BEEF-vdW gives BeHgZn2S4 in R3m a cell volume V (hexagonal axes, 24 atoms) of 491.9 Å³.
r2SCAN predicts that Mg2ScN2H in R3m has a cell volume V (hexagonal axes, Z = 3) of 208.3 Å³.
r2SCAN gives Ag2CdSnSTe3 in P1 a cell volume V (Z = 1) of 251.0 Å³.
PBEsol predicts that Ti2Ru3AgAl2 in P4/mmm has a cell volume V (8 atoms) of 114.0 Å³ and a volume per atom of 14.25 Å³.
PET-MAD-S 1.6 (machine-learned potential) predicts that Sc2CN in P4/mmm has a cell volume V (4 atoms) of 47.92 Å³.
vdW-DF3-opt2 gives TiHfSb in I4mm a cell volume V (6 atoms) of 118.3 Å³.
rSCAN gives Pb3ZrNb2O9 in P4/mmm a cell volume V of 206.6 Å³ and a number of formula units Z of 1.
PBEsol gives VWSi2C4 in P3m1 a cell volume V (8 atoms) of 88.36 Å³ and a volume per atom of 11.05 Å³.
r²SCAN+D4 predicts that ThZrIr2Sb2 in Pmn21 has a cell volume V of 277.7 Å³, a number of atoms in the cell of 12 and a volume per atom of 23.14 Å³.
r²SCAN+rVV10 predicts that Y2O2Te in I4/mmm has a cell volume V (Z = 2) of 189.5 Å³ and a volume per atom of 18.95 Å³.
r2SCAN predicts that YRhAl in Pnma has a cell volume V of 457.2 Å³ and a number of formula units Z of 8.
MACE-MPA-0 (machine-learned potential) gives GaSiO3 in P-31m a cell volume V of 117.9 Å³ and a number of atoms in the cell of 10.